{"compound": "MgBe₂S₃", "space_group": "Cc, #9", "method": "HSE06", "volume of the unit cell [Å³]": 401.1, "number of formula units Z": 4, "volume per atom [Å³]": 16.71}
{"compound": "Sn₄ZrGe₃", "space_group": "P3m1, #156", "method": "SevenNet-l3i5 (machine-learned potential)", "volume of the unit cell [Å³]": 240.0, "number of formula units Z": 1}
{"compound": "Bi₂TaSbO₈", "space_group": "Cmmm, #65", "method": "PBE", "volume of the unit cell (24 atoms) [Å³]": 351.7}
{"compound": "1T-Sc2CCl2", "space_group": "P-3m1", "method": "PET-OMat-S+D3(BJ) (machine-learned potential)", "volume of the unit cell [Å³]": 89.14, "number of atoms in the cell": 5, "volume per atom [Å³]": 17.83}
{"compound": "HfBe₂C₂", "space_group": "P-3m1, #164", "method": "r2SCAN", "volume of the unit cell (Z = 1) [Å³]": 45.90}
{"compound": "ordered Zn₀.₂₅Cd₀.₇₅Te", "space_group": "P3m1, #156", "method": "PET-OMAD-S+D3(BJ) (machine-learned potential)", "volume of the unit cell [Å³]": 251.5, "number of atoms in the cell": 8}
{"compound": "Y₂LuZn₆Al₆", "space_group": "Fmmm, #69", "method": "r2SCAN", "volume of the unit cell (Z = 4) [Å³]": 1076}
{"compound": "12H-Na₂Ba₆Cr₂Ru₂O₁₇", "method": "r2SCAN", "volume of the unit cell (58 atoms) [Å³]": 874.1}
{"compound": "Ga₃AlPBi₃", "space_group": "Cm, #8", "method": "PBE", "volume of the unit cell (Z = 2) [Å³]": 478.4}
{"compound": "SiGe", "space_group": "Imm2", "method": "GFN1-xTB (tight binding)", "volume of the unit cell [Å³]": 277.7, "number of formula units Z": 6}
{"compound": "AlBN₂", "space_group": "R3m, #160", "method": "PET-OMAD-S (machine-learned potential)", "volume of the unit cell (hexagonal axes) [Å³]": 98.45, "number of atoms in the cell": 12}
{"compound": "CdTlPSe", "space_group": "R3m", "method": "PBEsol", "volume of the unit cell (hexagonal axes) [Å³]": 331.9, "number of atoms in the cell": 12}